Within r²SCAN+rVV10, Li₂Ba₃Cd₂As₄ (P3̄m1) is found to have a nearest neighbours (Li–As) of 2.63 Å, a nearest neighbours (Cd–As) of 2.76 Å and a nearest neighbours (Ba–As) of 3.31 Å. Pd7Ge2Te (I4/mmm) was studied in r2SCAN, where its resistivity times mean free path along worst axis equals 22.0 ×10⁻¹⁶ Ω m². a-Al₂₆.₁Si₁₂.₆Ba₃.₄O₃₈.₂N₁₉.₇ was studied in r²SCAN+rVV10 (remark: a learned potential made the glass), where its density equals 3.28 g/cm³. KNaFeO₃ (C2/c) was studied in r²SCAN+U, where its largest spin moment within a sphere equals 3.10 μB. Within r²SCAN+D3, La₃S₄ (I4̄3d) is found to have an isotropic shear modulus of 31.4 GPa, an isotropic Young's modulus of 83.7 GPa, an isotropic Poisson's ratio of 0.332, an elastic constant C11 of 124 GPa, an elastic constant C12 of 62.9 GPa and an elastic constant C13 of 62.9 GPa. CrPa(PO₄)₂ (C2/m) was studied in HSE06, where its sizes of the largest moments within atomic spheres (Cr) equals 3.19 μB and its sizes of the largest moments within atomic spheres (Pa) equals 0.81 μB. Within r²SCAN+rVV10 with HSE06 band edges, a selenium monovacancy (V_Se) in In₃AsSe₆ (P1̄) (Wyck. 2i, x/a = 0.26, y/b = 0.95, z/c = 0.09) (remark: further charges may be stable) is found to have a transition level above valence band (+2/0) of 0.81 eV and a transition level below conduction band (+2/0) of 0.60 eV. Within r2SCAN, Y₆GaSi₂ (Immm) is found to have an elastic constant (C44) of 47.4 GPa, an elastic constant (C55) of 45.0 GPa and an elastic constant (C66) of 45.4 GPa. Within r²SCAN+rVV10, C₈H₈I₂ (P2₁/c) is found to have an energy above hull of 130 meV/atom, a cohesive energy of 4.64 eV/atom, a density of 2.62 g/cm³ and a formation energy with spin-orbit coupling of -0.011 eV/atom. In experiments on undoped MgSe (zinc blende, F-43m), the band gap is 4.05 eV (300 K). Tantalum at the magnesium position (Ta_Mg) in B1 magnesium selenide (1 of 27 replaced) was studied in TASK, where its computed widest gap near the Fermi level equals 2.021 eV and its computed gap between filled and empty levels equals 1.666 eV. sodium hydrosulfide (P2₁/m) was studied in r2SCAN, where its mean phonon frequency (Na) equals 135 cm-1, its mean phonon frequency (H) equals 1132 cm-1 and its mean phonon frequency (S) equals 163 cm-1. Within HSE06+SOC, Ba₃Ag₂Te₄ (C2/m) is found to have a undoped Seebeck coefficient with scattering by density of states (900 K) of -350 μV/K.